DFT results

hexagonal HfN (hafnium nitride) (P63/mmc, No. 194) by r2SCAN -> unit cell volume 46.03 Å³, number of atoms in the cell 4, volume per atom 11.51 Å³
Sc2In2AlN5 (C2/m) by PBEsol -> unit cell volume 224.0 Å³, number of formula units Z 2
W2MoN3 (P-6m2) by PBEsol -> unit cell volume (6 atoms) 60.20 Å³, volume per atom 10.03 Å³
orthorhombic Ti2AgN (Cmcm, No. 63) by r2SCAN -> unit cell volume 214.9 Å³, number of atoms in the cell 16, volume per atom 13.43 Å³
BaV2O2F8 (P-1) by HSE06 -> unit cell volume (13 atoms) 221.9 Å³
tetragonal Fe3N (triiron nitride) (P4mm, No. 99) by r2SCAN -> unit cell volume (Z = 1) 54.16 Å³, volume per atom 13.54 Å³
Ga7NP3As3 (R3m) by GFN1-xTB (tight binding) -> unit cell volume (hexagonal axes, 42 atoms) 911.4 Å³
Sc2InAlN4 (P4/mmm) by PET-OMat-S+D3(BJ) (machine-learned potential) -> unit cell volume (8 atoms) 88.16 Å³
monoclinic Ga4Te2SeS (Pm, No. 6) by rev-vdW-DF2 -> unit cell volume 217.6 Å³, number of atoms in the cell 8
rhombohedral La2NiMnO6 (lanthanum nickel manganite) (R32, No. 155) by r²SCAN+U -> unit cell volume (hexagonal axes) 699.6 Å³, number of atoms in the cell 60
Sc3BC3 (P4/mmm) by r2SCAN -> unit cell volume (Z = 1) 86.27 Å³
cubic RuSi2 (Fm-3m, No. 225) by SevenNet-l3i5 (machine-learned potential) -> unit cell volume (Z = 4) 184.0 Å³
rhombohedral MgGeO3 (magnesium metagermanate) (R32, No. 155) by PBEsol -> unit cell volume (hexagonal axes) 291.0 Å³, number of formula units Z 6
trigonal Ga3As2Sb (P3m1, No. 156) by PBEsol -> unit cell volume 147.8 Å³, number of atoms in the cell 6
V5S4 (I4/m) by r2SCAN -> unit cell volume 266.8 Å³, number of formula units Z 2
rhombohedral BaCuO2 (barium cuprate) (R-3m, No. 166) by r2SCAN -> unit cell volume (hexagonal axes, 12 atoms) 263.6 Å³